First-principles data

Y2NiGa2 (C2/m, no. 12) by DFT-r2SCAN → density of states at the Fermi energy 0.54 per eV per atom
Yb3Ga4Ge6 (C2/m, no. 12) by DFT-r2SCAN → Yb 5d projected DOS at the Fermi level (states/eV per Yb atom) 0.11, Yb 4f projected DOS at the Fermi level (states/eV per Yb atom) 0.56, Ga 4s projected DOS at the Fermi level (states/eV per Ga atom) 0.022, Ga 4p projected DOS at the Fermi level (states/eV per Ga atom) 0.059, Ge 4s projected DOS at the Fermi level (states/eV per Ge atom) 0.020, Ge 4p projected DOS at the Fermi level (states/eV per Ge atom) 0.10
Mg2HfZr3In6 (I4mm, no. 107) by DFT-PBEsol (remark: doubtful: the cell and its end members may not have kept one structure) → energy of mixing ΔE_mix (reference states: MgHf2In3 and MgZr2In3, both in space group P4/mmm) -0.018 meV per atom
LaAs2P3 (P21/m), at 300 K by DFT-r2SCAN → median group velocity of heat-carrying phonons along the direction of highest thermal conductivity 2.1 km s⁻¹, median heat-carrier lifetime in the most thermally conductive direction 10 ps
La2Ni3MnGe4 (P-4m2, no. 115), aluminum at the germanium position (site 1 of 3), 1 of 16 replaced by PBEsol+DMFT → maximum dynamically screened moment of a d shell in the paramagnetic state 3.236 μ_B, maximum instantaneous local moment of a d shell 3.463 μ_B
Mg2NiZn2 (C2/c) by DFT-r2SCAN → bulk modulus K 73 GPa
LiAg3Mn2O6 (C2/m, no. 12) by DFT-HSE06 → theoretical smallest direct band-gap energy Eg,dir 2.37 eV
CuPd(110)/Nb2O5(110) stack by r2SCAN+rVV10 (remark: this method failed a lab check: a work of adhesion's change between two substrates) → ideal work of separation 1.12 J m-2, effective work of adhesion min(W_sep, 2γ_metal) 1.12 J m-2, Young's contact angle 115 °
NaFeAs (P4/nmm, no. 129) by r2SCAN and PBEsol+U → ε_inf 23.0, ε_ion 3.24, index of refraction (n) 4.80, linear birefringence 2.646, below-bandgap Fresnel reflectance 0.429, electronic polarizability 11.9 Å³ per formula unit
BaCa2Zn (Cmcm, no. 63) by DFT-r2SCAN → cell volume per atom 39.7 Å^3/atom
Sr2Pd6P3 (P-62m, no. 189) by DFT-r2SCAN → Sr 4d projected DOS at the Fermi level (states/eV per Sr atom) 0.15, Pd 4d projected DOS at the Fermi level (states/eV per Pd atom) 0.18, P 3p projected DOS at the Fermi level (states/eV per P atom) 0.24
CsBa2SnS4Cl (P21/c, no. 14) by DFT-r2SCAN → E_form -1.83 eV/atom
Rh2ZrAl (I4/mmm, no. 139) by DFT-r2SCAN (remark: metallic, and in good metals electrons carry most of the heat) → Pugh's ratio B/G 2.57, longitudinal sound velocity 5.87 km s⁻¹, vt 2.97 km s⁻¹, mean sound velocity vm 3.33 km s⁻¹, Debye characteristic temperature 397 K, minimum lattice thermal conductivity 1.1 W m⁻¹ K⁻¹
Li2HfZrRh2Ge2 (P-4m2) by DFT-r2SCAN → mn* parallel to the (001) plane 1.5 m₀, conduction-band effective mass along c 2.3 m₀
Nb2MnAl3 (P63/mmc) by r2SCAN+SOC → orbital moment of Nb for c-axis magnetisation 0.001 μ_B, orbital moment per Nb atom (M ∥ a) 0.002 μ_B
FeNiIrZn (I-4m2, no. 119) by DFT-r2SCAN → Fe 3d orbital occupancy per atom 6.5, DOS-weighted average of E − EF over occupied Fe 3d states -3.66 eV, Ni 3d orbital occupancy per atom 8.9, DOS-weighted average of E − EF over occupied Ni 3d states -2.09 eV, Ir 5d orbital occupancy per atom 8.4, DOS-weighted average of E − EF over occupied Ir 5d states -3.06 eV